Compound, Space group, Theory, Result, measured
trigonal titanium tantalum aluminum carbide Ti5TaAl2C4, "P-3m1, no. 164", PBEsol+DMFT, Sommerfeld coefficient 11.36 mJ/(mol K²), -
C-type Pr2O3, -, r2SCAN, heat capacity C_v at 50 K 19.5 J/(mol K); heat capacity C_v at 100 K 49.5 J/(mol K); heat capacity C_v at 200 K 88.5 J/(mol K); heat capacity C_v at 298 K 105.0 J/(mol K); heat capacity C_v at 600 K 119.0 J/(mol K); heat capacity C_v at 1000 K 122.5 J/(mol K), Pr2O3 (phase not stated): heat capacity 118 J/(mol K)